Crystal & Space group & Method & Result \\
\hline
rhombohedral SrCaMg2Ag4 & R-3m & r2SCAN & unscreened plasma energy of free electrons 6.00 eV; least unscreened plasma energy over polarisations 4.45 eV; lowest plasmon 8.29 eV; plasmonic quality −ε1/ε2 at 633 nm 1.9; sunlight absorbed by an opaque piece 21 %; daylight through a 10 nm film 50 % \\
SrPtAuAl5 & Imm2 & r2SCAN & unscreened plasma energy of free electrons 5.08 eV; least unscreened plasma energy over polarisations 4.78 eV; lowest plasmon 14.52 eV; sunlight absorbed by an opaque piece 41 %; daylight through a 10 nm film 20 %; width of hyperbolic range 0.00 eV \\
Ti4InC2S & P-6m2 & r2SCAN & unscreened plasma energy of free electrons 2.88 eV; least unscreened plasma energy over polarisations 2.02 eV; lowest plasmon 16.71 eV; sunlight absorbed by an opaque piece 48 %; daylight through a 10 nm film 26 %; width of hyperbolic range 0.00 eV \\
monoclinic Ca8PdIn2 & C2/m & r2SCAN & unscreened plasma energy of free electrons 2.09 eV; least unscreened plasma energy over polarisations 1.86 eV; lowest plasmon 10.17 eV; plasmonic quality −ε1/ε2 at 633 nm 0.58; sunlight absorbed by an opaque piece 42 %; daylight through a 10 nm film 40 % \\
Cu3Zn2Al & Cmmm & r2SCAN & unscreened plasma energy of free electrons 8.49 eV; least unscreened plasma energy over polarisations 8.38 eV; lowest plasmon 14.57 eV; sunlight absorbed by an opaque piece 26 %; daylight through a 10 nm film 26 %; width of hyperbolic range 0.00 eV \\
orthorhombic SrCaPdPt & Amm2 & r2SCAN & unscreened plasma energy of free electrons 1.63 eV; least unscreened plasma energy over polarisations 1.16 eV; lowest plasmon 6.57 eV; sunlight absorbed by an opaque piece 50 %; daylight through a 10 nm film 33 %; width of hyperbolic range 0.00 eV \\
V6NiRu & Pm-3 & r2SCAN & unscreened plasma energy of free electrons 3.23 eV; lowest plasmon 11.20 eV; plasmonic quality −ε1/ε2 at 633 nm 0.30; sunlight absorbed by an opaque piece 32 %; daylight through a 10 nm film 13 %; mean interband ε2 from 800 to 2500 nm 72 \\
orthorhombic Ca2Cu2Sn & Immm & r2SCAN & unscreened plasma energy of free electrons 3.25 eV; least unscreened plasma energy over polarisations 3.05 eV; lowest plasmon 11.91 eV; plasmonic quality −ε1/ε2 at 633 nm 0.63; sunlight absorbed by an opaque piece 41 %; daylight through a 10 nm film 30 % \\
cubic PaP & Fm-3m & r2SCAN & unscreened plasma energy of free electrons 3.07 eV; lowest plasmon 13.16 eV; sunlight absorbed by an opaque piece 51 %; daylight through a 10 nm film 58 %; mean interband ε2 from 800 to 2500 nm 32 \\
Mg6AgZn5 & Cmmm & r2SCAN & unscreened plasma energy of free electrons 7.67 eV; least unscreened plasma energy over polarisations 7.42 eV; lowest plasmon 11.38 eV; plasmonic quality −ε1/ε2 at 633 nm 3.0; sunlight absorbed by an opaque piece 14 %; daylight through a 10 nm film 24 % \\
YAgZnAl & F-43m & r2SCAN & unscreened plasma energy of free electrons 5.82 eV; lowest plasmon 13.40 eV; interband onset 0.41 eV; plasmonic quality −ε1/ε2 at 633 nm 0.08; sunlight absorbed by an opaque piece 41 %; daylight through a 10 nm film 19 % \\
tetragonal Ba2InGa3Al4 & P-4m2 & r2SCAN & unscreened plasma energy of free electrons 3.58 eV; least unscreened plasma energy over polarisations 1.66 eV; lowest plasmon 11.85 eV; sunlight absorbed by an opaque piece 40 %; daylight through a 10 nm film 15 %; width of hyperbolic range 0.02 eV \\
trigonal La3PTe2 & P-3m1 & r2SCAN+rVV10 & unscreened plasma energy of free electrons 3.66 eV; least unscreened plasma energy over polarisations 3.57 eV; lowest plasmon 10.61 eV; sunlight absorbed by an opaque piece 60 %; daylight through a 10 nm film 73 %; width of hyperbolic range 0.00 eV \\
tetragonal TiFe2Zn & P4/mmm & r2SCAN & unscreened plasma energy of free electrons 4.55 eV; least unscreened plasma energy over polarisations 4.02 eV; lowest plasmon 15.50 eV; sunlight absorbed by an opaque piece 40 %; daylight through a 10 nm film 19 %; width of hyperbolic range 0.00 eV \\
BaZn2Sn2 & I4/mmm & r2SCAN & unscreened plasma energy of free electrons 3.58 eV; least unscreened plasma energy over polarisations 2.73 eV; lowest plasmon 11.70 eV; sunlight absorbed by an opaque piece 44 %; daylight through a 10 nm film 17 %; width of hyperbolic range 0.00 eV \\
hexagonal CaAs & P6_3/mmc & r2SCAN+rVV10 & unscreened plasma energy of free electrons 4.94 eV; least unscreened plasma energy over polarisations 1.10 eV; lowest plasmon 6.62 eV; interband onset 2.05 eV; sunlight absorbed by an opaque piece 57 % \\
monoclinic Y3Ni2Ga4 & C2/m & r2SCAN & unscreened plasma energy of free electrons 2.99 eV; least unscreened plasma energy over polarisations 2.55 eV; lowest plasmon 14.08 eV; plasmonic quality −ε1/ε2 at 633 nm 0.25; sunlight absorbed by an opaque piece 42 %; daylight through a 10 nm film 32 % \\
hexagonal La2Fe2I & P6_3/mmc & r2SCAN+rVV10 & unscreened plasma energy of free electrons 1.97 eV; lowest plasmon 9.34 eV; sunlight absorbed by an opaque piece 53 %; daylight through a 10 nm film 27 %; mean interband ε2 from 800 to 2500 nm 16 \\
rhombohedral Ba2Pd17 & R-3m & r2SCAN & unscreened plasma energy of free electrons 2.43 eV; least unscreened plasma energy over polarisations 2.31 eV; lowest plasmon 7.67 eV; plasmonic quality −ε1/ε2 at 633 nm 0.44; sunlight absorbed by an opaque piece 37 %; daylight through a 10 nm film 28 % \\
orthorhombic La4IrS3 & Cmmm & r2SCAN+rVV10 & unscreened plasma energy of free electrons 2.73 eV; least unscreened plasma energy over polarisations 2.18 eV; lowest plasmon 11.92 eV; sunlight absorbed by an opaque piece 62 %; daylight through a 10 nm film 66 %; width of hyperbolic range 0.00 eV \\
orthorhombic YIn4 & Imma & r2SCAN & unscreened plasma energy of free electrons 4.34 eV; least unscreened plasma energy over polarisations 4.22 eV; lowest plasmon 11.89 eV; plasmonic quality −ε1/ε2 at 633 nm 0.67; sunlight absorbed by an opaque piece 25 %; daylight through a 10 nm film 14 % \\
orthorhombic SrNi2Al3 & Cmcm & r2SCAN & unscreened plasma energy of free electrons 3.41 eV; least unscreened plasma energy over polarisations 3.33 eV; lowest plasmon 14.21 eV; sunlight absorbed by an opaque piece 46 %; daylight through a 10 nm film 33 %; width of hyperbolic range 0.00 eV \\
orthorhombic FeNi5 & Cmmm & r2SCAN & unscreened plasma energy of free electrons 6.56 eV; least unscreened plasma energy over polarisations 6.39 eV; lowest plasmon 11.57 eV; plasmonic quality −ε1/ε2 at 633 nm 0.40; sunlight absorbed by an opaque piece 30 %; daylight through a 10 nm film 16 % \\
orthorhombic MgIrCuZn & Pmmm & r2SCAN & unscreened plasma energy of free electrons 5.72 eV; least unscreened plasma energy over polarisations 5.20 eV; lowest plasmon 17.05 eV; plasmonic quality −ε1/ε2 at 633 nm 0.26; sunlight absorbed by an opaque piece 37 %; daylight through a 10 nm film 30 % \\
Y7Ir3 & P63mc & r2SCAN & unscreened plasma energy of free electrons 1.12 eV; lowest plasmon 12.55 eV; plasmonic quality −ε1/ε2 at 633 nm 0.15; sunlight absorbed by an opaque piece 44 %; daylight through a 10 nm film 31 %; width of hyperbolic range 0.00 eV \\
orthorhombic KNaAsSe3 & Cmcm & r2SCAN+rVV10 & unscreened plasma energy of free electrons 2.60 eV; least unscreened plasma energy over polarisations 0.09 eV; lowest plasmon 1.80 eV; interband onset 1.01 eV; width of clear window above plasmon 0.00 eV; sunlight absorbed by an opaque piece 72 % \\
Ca3Ag2Ge4 & C2/m & r2SCAN & unscreened plasma energy of free electrons 3.39 eV; least unscreened plasma energy over polarisations 2.10 eV; lowest plasmon 13.22 eV; sunlight absorbed by an opaque piece 53 %; daylight through a 10 nm film 37 %; width of hyperbolic range 0.00 eV \\
La2Pd3Zn2 & Cmcm & r2SCAN & unscreened plasma energy of free electrons 3.22 eV; least unscreened plasma energy over polarisations 2.97 eV; lowest plasmon 10.96 eV; plasmonic quality −ε1/ε2 at 633 nm 0.24; sunlight absorbed by an opaque piece 41 %; daylight through a 10 nm film 32 % \\
tetragonal Sc4ZrNi & P4/mmm & r2SCAN & unscreened plasma energy of free electrons 3.41 eV; least unscreened plasma energy over polarisations 2.98 eV; lowest plasmon 13.62 eV; plasmonic quality −ε1/ε2 at 633 nm 0.29; sunlight absorbed by an opaque piece 42 %; daylight through a 10 nm film 36 % \\
tetragonal HfVAl6 & P4/mmm & r2SCAN & unscreened plasma energy of free electrons 2.79 eV; least unscreened plasma energy over polarisations 2.23 eV; lowest plasmon 17.08 eV; sunlight absorbed by an opaque piece 47 %; daylight through a 10 nm film 14 %; width of hyperbolic range 0.00 eV \\
MgZnAl2 & I4/mmm & r2SCAN & unscreened plasma energy of free electrons 9.89 eV; least unscreened plasma energy over polarisations 9.60 eV; lowest plasmon 13.92 eV; plasmonic quality −ε1/ε2 at 633 nm 0.87; sunlight absorbed by an opaque piece 14 %; daylight through a 10 nm film 8 % \\
orthorhombic LaInAl3 & Imma & r2SCAN & unscreened plasma energy of free electrons 4.29 eV; least unscreened plasma energy over polarisations 3.49 eV; lowest plasmon 13.08 eV; plasmonic quality −ε1/ε2 at 633 nm 0.48; sunlight absorbed by an opaque piece 30 %; daylight through a 10 nm film 14 % \\